Calculated properties

When Ba₂Pd₂Sr [R3̄, No. 148] is calculated with r²SCAN, the conventional cell volume (hexagonal axes) is 1544 Å³ and the number of formula units Z is 9. We ran MACE-MPA-0 (machine-learned potential) on CdMgSTe₄Zn₃ [Cm, No. 8] and found that its unit-cell volume is 597.0 Å³ and its number of formula units Z is 2. We ran GGA-PBEsol on AlB₄P₄Sb [Imm2, No. 44] and found that its volume of the conventional unit cell (Z = 2) is 286.6 Å³ and its volume per atom is 14.33 Å³. We ran PET-OMat-S (machine-learned potential) on MoNi₂W [Pmm2, No. 25] and found that its cell volume is 52.89 Å³ and its number of atoms in the cell is 4. When Cu₇In [Fm3̄m, No. 225] is calculated with revTPSS, the unit cell volume (32 atoms) is 400.7 Å³. We ran HSE12 on NiRhV₆ [Pm3̄, No. 200] and found that its volume of the conventional unit cell (8 atoms) is 101.3 Å³ and its volume per atom is 12.66 Å³. We ran vdW-DF-cx on NaNbO₃ [R3c, No. 161] and found that its unit cell volume (hexagonal axes, Z = 6) is 363.0 Å³. When Tl2InSb [P4/nmm] is calculated with r²SCAN, the conventional cell volume (8 atoms) is 239.8 Å³.